Computed values

According to r²SCAN, orthorhombic InS4ScZn (Imma) has an electron Fröhlich parameter α_e of 1.01, an electron polaron stabilization energy of 43 meV, a polaron effective mass m*_p (electron) of 0.57 m_e, a Fröhlich α (holes) of 1.38, a h⁺ polaron binding energy of 58 meV and an average LO phonon energy of 41 meV.
At the r2SCAN+rVV10 and r2SCAN level, ScSb3S6 (P21/m) shows an electron Fröhlich parameter α_e of 1.42, an electron polaron stabilization energy of 38 meV, a polaron effective mass m*_p (electron) of 0.79 m_e, a Fröhlich α (holes) of 1.98, a h⁺ polaron binding energy of 53 meV and an average LO phonon energy of 26 meV.
At the r²SCAN level, LaBiO4 (I41/a) shows an electron Fröhlich parameter α_e of 2.24, an electron polaron stabilization energy of 98 meV, a polaron effective mass m*_p (electron) of 0.76 m_e, a Fröhlich α (holes) of 6.06 and an average LO phonon energy of 42 meV.
According to r²SCAN, cubic AuInZr (F-43m) has an electron Fröhlich parameter α_e of 0.098, an electron polaron stabilization energy of 2.2 meV, a polaron effective mass m*_p (electron) of 0.39 m_e, a Fröhlich α (holes) of 0.184, a h⁺ polaron binding energy of 4.2 meV and an average LO phonon energy of 23 meV.
According to r²SCAN, tetragonal AgCdCuS4Si (I-4) has an electron Fröhlich parameter α_e of 0.499, an electron polaron stabilization energy of 16 meV, a polaron effective mass m*_p (electron) of 0.23 m_e, a Fröhlich α (holes) of 1.05, a h⁺ polaron binding energy of 33 meV and an effective mass of the hole polaron of 1.3 m_e.
At the r2SCAN+rVV10 and r2SCAN level, Pd(NO3)2 (P21/c) shows an electron Fröhlich parameter α_e of 2.97 and an average LO phonon energy of 86 meV.
According to r2SCAN+rVV10 and r2SCAN, cubic Au3Se4V (P-43m) has an electron Fröhlich parameter α_e of 0.502, an electron polaron stabilization energy of 6.9 meV, a polaron effective mass m*_p (electron) of 2.0 m_e, a Fröhlich α (holes) of 0.242, a h⁺ polaron binding energy of 3.3 meV and an effective mass of the hole polaron of 0.53 m_e.
According to r²SCAN, orthorhombic Li3TaO4 (trilithium tantalate) (Pmn21) has an electron Fröhlich parameter α_e of 1.84, an electron polaron stabilization energy of 162 meV, a polaron effective mass m*_p (electron) of 1.0 m_e and an average LO phonon energy of 86 meV.
According to r2SCAN+rVV10 and r2SCAN, beta-bismuth(I) iodide has an electron Fröhlich parameter α_e of 0.828, an electron polaron stabilization energy of 9.3 meV, a polaron effective mass m*_p (electron) of 0.25 m_e and an average LO phonon energy of 12 meV.
At the r²SCAN level, Zn4InGaO7 (P63/mmc) shows an electron Fröhlich parameter α_e of 1.00, an electron polaron stabilization energy of 64 meV, a polaron effective mass m*_p (electron) of 0.26 m_e, a Fröhlich α (holes) of 3.87, a h⁺ polaron binding energy of 259 meV and an average LO phonon energy of 63 meV.
At the r²SCAN level, triclinic P2PtSi3 (P1) shows an electron Fröhlich parameter α_e of 0.064, an electron polaron stabilization energy of 2.6 meV, a polaron effective mass m*_p (electron) of 0.25 m_e, a Fröhlich α (holes) of 0.071, a h⁺ polaron binding energy of 2.9 meV and an effective mass of the hole polaron of 0.33 m_e.
According to r2SCAN+rVV10 and r2SCAN, PtGeF6 (C2/m) has an electron Fröhlich parameter α_e of 5.25, an electron polaron stabilization energy of 321 meV, a Fröhlich α (holes) of 8.69 and an average LO phonon energy of 57 meV.
At the r²SCAN level, orthorhombic NaH2PO4·H2O (Pna21) shows an electron Fröhlich parameter α_e of 3.02, an electron polaron stabilization energy of 211 meV, a polaron effective mass m*_p (electron) of 1.0 m_e and an average LO phonon energy of 67 meV.
At the r2SCAN+rVV10 and r2SCAN level, 4H-SnS2 (P63mc) shows an electron Fröhlich parameter α_e of 0.852, an electron polaron stabilization energy of 32 meV, a polaron effective mass m*_p (electron) of 0.47 m_e, a Fröhlich α (holes) of 1.71, a h⁺ polaron binding energy of 65 meV and an effective mass of the hole polaron of 2.1 m_e.
According to r²SCAN, tetragonal Ba3N2OZn (P4/mmm) has an electron Fröhlich parameter α_e of 2.59, an electron polaron stabilization energy of 95 meV, a polaron effective mass m*_p (electron) of 1.1 m_e and an average LO phonon energy of 36 meV.
According to r²SCAN, ZnRh2O4 (Fd-3m) has an electron Fröhlich parameter α_e of 0.562, an electron polaron stabilization energy of 35 meV, a polaron effective mass m*_p (electron) of 0.64 m_e, a Fröhlich α (holes) of 1.17, a h⁺ polaron binding energy of 74 meV and an effective mass of the hole polaron of 3.1 m_e.